Calculated properties

r²SCAN gives AsCu2NaS4 in I-42m, no. 121 a basal-plane hole effective mass of 1.1 m_0 and an effective mass of holes in the c direction of 0.69 m_0. r2SCAN+rVV10 gives C9H13N4NdO9 in P-1 a hole eff. mass (a direction) of 1.4 m_0. r2SCAN+rVV10 predicts that ClI2Sb in Imm2, no. 44 has a hole eff. mass (a direction) of 0.55 m_0, a b-axis hole effective mass of 1.7 m_0 and an effective mass of holes in the c direction of 1.7 m_0. r2SCAN+rVV10 gives C11H7NO6 in P-1, no. 2 a m_h* at 5° from [1−10] of 2.6 m_0, a m_h* at 11° from [110] of 5.1 m_0 and a hole effective mass at 5 degrees from the direction perpendicular to the ab plane of 32 m_0. r2SCAN+U+rVV10 predicts that the manganese vanadium bromide Mn3VBr8 in R-3m, no. 166 has a basal-plane hole effective mass of 5.8 m_0. r2SCAN+rVV10 predicts that the tin oxide Sn5O6 in P2_1/c, no. 14 has a hole eff. mass (7° from bc-plane normal) of 0.54 m_0, a b-axis hole effective mass of 0.67 m_0 and a m_h at 7° to [001] of 2.7 m_0. r²SCAN gives Cs2SrCeO4 in P2/m an effective hole mass m_h parallel to [10−1] of 0.70 m_0, a m_h* at 7° from [101] of 8.8 m_0 and a b-axis hole effective mass of 16 m_0. r2SCAN+rVV10 predicts that C15H13NO in Cc, no. 9 has a b-axis hole effective mass of 2.0 m_0 and a hole eff. mass (a direction) of 2.9 m_0.